Formula; Space group; Functional; Static refractive index n(0); Clamped-ion dielectric permittivity ε(∞); Refractive index at 589 nm; Optical anisotropy Δn in the long-wavelength limit; Birefringence Δn at 589 nm; Energy at which direct absorption first reaches 1 per micrometre [eV]
CsNpSe2; P63/mmc; r²SCAN+rVV10 shifted to the HSE06 gap; 2.42; 5.86; 2.76; 0.389; 0.873; 1.57